Calculated properties

Calculations on LiLu2AgMg8S12 [P1, triclinic] with r2SCAN meta-GGA yield a mass density of 3.93 g/cm3, an E_hull (compound itself excluded from the hull) of 18 meV atom⁻¹ and an atomization energy per atom of 4.28 eV atom⁻¹.

With r²SCAN+rVV10, we obtain for amorphous Al79Y21 oxide (remark: a learned potential made the glass) a ρ of 3.64 g/cm3.

With r2SCAN meta-GGA, we obtain for CsKMg2Sb2 [P4mm, tetragonal] a mass density of 3.658 g/cm3, an average nearest-neighbor distance ⟨dNN⟩ of 3.194 Å, a cell length a of 4.876 Å, a c-axis lattice parameter of 8.861 Å and an average nearest-neighbor distance at the 4-coordinate Sb site of 2.929 Å.

Calculations on a-Te0.51As0.27Ge0.22 with r²SCAN+rVV10 (remark: a learned potential made the glass) yield a ρ of 5.32 g/cm3.